Computed values

Compound & Symmetry & Theory & Result \\
\hline
zirconium nickel gallium antimonide Zr2Ni2GaSb & I-42d, No. 122 & DFT-PBEsol & cell volume 423.1 Å³; number of formula units Z 4; volume per atom 17.63 Å³ \\
Co-Ni compound Co3Ni & P-6m2, No. 187 & rSCAN & cell volume (Z = 1) 42.11 Å³; volume per atom 10.53 Å³ \\
cobalt nickel silicide CoNiSi & Pnma, No. 62 & DFT-r2SCAN & cell volume (12 atoms) 126.0 Å³ \\
Cu-Ni-Sn compound Cu2NiSn & P4/nmm, No. 129 & DFT-r2SCAN & cell volume (Z = 2) 107.8 Å³ \\
calcium platinum nickel germanide CaPtNiGe2 & F222, No. 22 & MACE-MPA-0 (machine-learned potential) & cell volume (Z = 4) 359.0 Å³; volume per atom 17.95 Å³ \\
MgAl2SiN4 & Pmn21, No. 31 & DFT-r2SCAN & cell volume 168.0 Å³; number of atoms in the cell 16 \\
LaAcI2 & P-3m1 & r²SCAN+rVV10 & cell volume 139.3 Å³; number of atoms in the cell 4; volume per atom 34.82 Å³ \\
HfZrSeO5 & Pm, No. 6 & r²SCAN+D3(BJ) & cell volume 105.9 Å³; number of atoms in the cell 8 \\